crystalline TaWN2/amorphous Al2O3 interface, interfacial oxygen 2 nm⁻² by r2SCAN meta-GGA (remark: a learned potential made the glass; this method failed its lab check) → Φ_m,eff 5.365 eV
Tc3Ti on amorphous HfO2 by r2SCAN meta-GGA (remark: a learned potential made the glass; this method failed a lab check: effective work function on HfO₂) → Φ_m,eff 3.99 eV
Al3W on amorphous SiO2 by r2SCAN meta-GGA (remark: a learned potential made the glass) → Φ_m,eff 4.001 eV, separated-electrode WF 4.237 eV, rigid work of separation 0.612 J/m²
crystalline CrNb/amorphous ZrO2 interface, interfacial oxygen 2 nm⁻² by r2SCAN meta-GGA (remark: a learned potential made the glass; this method failed its lab check) → Φ_m,eff 3.765 eV
Zr/amorphous HfO2 interface by r2SCAN meta-GGA (remark: a learned potential made the glass; this method failed a lab check: effective work function on HfO₂) → Φ_m,eff 3.50 eV
crystalline V3Sc on amorphous Al2O3 by r2SCAN meta-GGA (remark: a learned potential made the glass; this method failed its lab check) → Φ_m,eff 3.578 eV
TaTi/amorphous SiO2 interface by r2SCAN meta-GGA (remark: a learned potential made the glass) → Φ_m,eff 3.906 eV, separated-electrode WF 3.587 eV
crystalline TiC/amorphous HfO2 interface, interfacial oxygen 4.5 nm⁻² by r2SCAN meta-GGA (remark: a learned potential made the glass; this method failed its lab check) → Φ_m,eff 3.701 eV
crystalline Hf3NbN4/amorphous Al2O3 interface by r2SCAN meta-GGA (remark: a learned potential made the glass; this method failed its lab check) → Φ_m,eff 4.711 eV
crystalline Hf3TaC4/amorphous Al2O3 interface, interfacial oxygen 7 nm⁻² by r2SCAN meta-GGA (remark: a learned potential made the glass; this method failed its lab check) → Φ_m,eff 3.999 eV